Calculated properties

A15 V3Ga (space group Pm-3n), +3% biaxial strain in the (001) plane, other dimensions held
functional: HSE06
lowest zone-centre optic mode frequency (negative when imaginary): -118.4 cm-1

HfSiGe2O8 (space group P2/m, no. 10)
functional: r2SCAN
lowest zone-centre optic mode frequency (negative when imaginary): 121.8 cm-1
directionally averaged lattice thermal conductivity κ_L at 300 K: 19.25 W/mK
isotropic average of the lattice thermal conductivity tensor at 300 K in the absence of isotopic disorder: 19.59 W/mK

Sc2AlIn (space group Fm-3m), on the lattice of Sc2ZnIn
functional: r2SCAN
lowest zone-centre optic mode frequency (negative when imaginary): 176.6 cm-1

MgZnMo2As4 (space group P-3m1, no. 164)
functional: MACE-MPA-0 (machine-learned potential)
remark: doubtful: it relaxed to a cell whose proportions differ from the given one's by over 8%
lowest zone-centre optic mode frequency (negative when imaginary): 46.33 cm-1